Simulation summary

orthorhombic NaLaZr₂O₆ (space group Imm2, No. 44)
functional: r²SCAN shifted to the HSE06 gap
onset of direct absorption at 1 per μm: 5.55 eV
computed onset above band gap: 0.28 eV
onset of direct absorption at 10 per μm: 5.73 eV
direct absorption at 589 nm: 0.00 per μm
efficiency of an ideal solar cell 0.5 μm thick by direct absorption: 0.0 %

hexagonal MgPdGa (space group P6̄2m, No. 189), neutral Pd vacancy, 2d site at (1/3, 2/3, 0.5), Pd-rich limit
functional: r²SCAN
unrelaxed formation energy: 1.98 eV
change of net moment: 0.0 μB

InGaCr2O6 (space group R3)
functional: r²SCAN+U
magnetisation: 0.67 T

tetragonal BaSr₄Au₂O₈ (space group I4/mmm, No. 139), N substituting for O
functional: r²SCAN with HSE06 band edges
zero phonon line (hole capture at charge -1): 2.25 eV
relaxation energy (hole capture at charge -1): 0.69 eV
mean phonon energy (hole capture at charge -1): 44 meV
lower bound on the Huang Rhys factor (hole capture at charge -1): 15.7
classical barrier to nonradiative capture (hole capture at charge -1): 0.87 eV
emission peak if radiative (hole capture at charge -1): 1.55 eV